[r²SCAN] Mg1 S3 Te2 Zn4 (R3m): conventional cell volume (hexagonal axes) = 712.5 Å³, number of formula units Z = 3, volume per atom = 23.75 Å³
[HSEsol] Au1 K2 Sb1 (Cmcm): conventional cell volume = 529.6 Å³, number of formula units Z = 4, volume per atom = 33.10 Å³
[HSE06+D3] Ge4 Mg1 Se2 (R3̄m): conventional cell volume (hexagonal axes) = 473.3 Å³, number of formula units Z = 3
[r2SCAN-L] cubic antiperovskite Ca₃GeO: conventional cell volume (Z = 1) = 103.4 Å³
[AM05] 2H-MoSe₂ (remark: it relaxed far from the starting structure): conventional cell volume = 218.2 Å³, number of atoms in the cell = 6
[PET-OMat-S (machine-learned potential)] Pt1 Se1 (P4₂/m): conventional cell volume = 325.1 Å³, number of formula units Z = 8
[r²SCAN] Ag1 Pt2 (P3̄m1): conventional cell volume = 47.28 Å³, number of formula units Z = 1
[PET-OMat-S (machine-learned potential)] rock salt SrS (Fm3̄m): conventional cell volume = 222.8 Å³, number of formula units Z = 4, volume per atom = 27.85 Å³
[PBEsol] Bi2 Mn1 Sr1 (P4/nmm): conventional cell volume (Z = 2) = 227.1 Å³
[HSE06+D3] Hf4 S10 Zr1 (C2/m): conventional cell volume = 685.3 Å³, number of atoms in the cell = 30
[HSEsol] GaNbO4 (P2/c): conventional cell volume (12 atoms) = 123.8 Å³
[r²SCAN] In1 Rh1 Ti1 V1 (F4̄3m): conventional cell volume (16 atoms) = 256.3 Å³
[PBE] layered hexagonal AlN: conventional cell volume = 39.98 Å³, number of formula units Z = 2
[HSE06] UCo4Al (F-43m): conventional cell volume (24 atoms) = 302.1 Å³, volume per atom = 12.59 Å³
[r²SCAN] Zn3GaN3 (Cm): conventional cell volume = 164.8 Å³, number of atoms in the cell = 14, volume per atom = 11.77 Å³
[r²SCAN] TiZrGeSi3 (C222): conventional cell volume = 378.5 Å³, number of atoms in the cell = 24, volume per atom = 15.77 Å³